First-principles data

FrCsNaSb (francium cesium sodium antimonide) (P3̄m1) by PET-MAD-S 1.6+D3(BJ) (machine-learned potential) => conventional cell volume (Z = 2) 362.7 Å³
ordered Ba₀.₅Ca₀.₅ (R3̄m) by SOGGA11 => conventional cell volume (hexagonal axes) 380.6 Å³, number of atoms in the cell 6
Li₅MgSe (lithium magnesium selenide) (P4/mmm) by DFT-r2SCAN => conventional cell volume (Z = 1) 138.0 Å³
SrCaCu₄Ga₂ intermetallic (R3̄m) by r2SCAN+rVV10 => conventional cell volume (hexagonal axes) 468.5 Å³, number of formula units Z 3
MgZnSe₂ (magnesium zinc selenide) (P3m1) by DFT (LDA) => conventional cell volume 96.15 Å³, number of formula units Z 1
CoNi₃ intermetallic (R3̄m) by HISS => conventional cell volume (hexagonal axes) 149.0 Å³, number of atoms in the cell 12
TlAl₇ intermetallic (R3̄m) by DFT (LDA) => conventional cell volume (hexagonal axes) 424.4 Å³, number of formula units Z 3
ScIn3Si4O14 (R-3m) by DFT-r2SCAN => conventional cell volume (hexagonal axes) 625.2 Å³, number of atoms in the cell 66, volume per atom 9.473 Å³
Ti₃InC₄ (titanium indium carbide) (Pm3̄m) by DFT-r2SCAN => conventional cell volume (8 atoms) 88.16 Å³
In3GaAlP5 (R3m) by DFT-r2SCAN => conventional cell volume (hexagonal axes) 707.1 Å³, number of formula units Z 3
Fe2Ge (P63/mmc) by DFT-r2SCAN (remark: doubtful) => conventional cell volume (Z = 2) 74.66 Å³
SnGe (tin germanide) (I4̄m2) by GFN1-xTB (tight binding) => conventional cell volume 80.06 Å³, number of formula units Z 2
WSSe (R3m) by DFT (LDA) => conventional cell volume (hexagonal axes) 164.5 Å³, number of atoms in the cell 9
V₃Au₂ intermetallic (I4/mmm) by DFT-r2SCAN => conventional cell volume 151.8 Å³, number of formula units Z 2
zinc-blende ZnS (F-43m) by DFT-PBEsol => conventional cell volume 156.6 Å³, number of formula units Z 4
Fe₃Ag intermetallic (Pm3̄m) by DFT-r2SCAN => conventional cell volume (4 atoms) 53.94 Å³, volume per atom 13.48 Å³